Calculated properties

A 2D form of HfZrS4 in C2/m, no. 12 (2 layers) was studied in PBE+D3(BJ), where its cleavage energy equals 0.4 J/m2.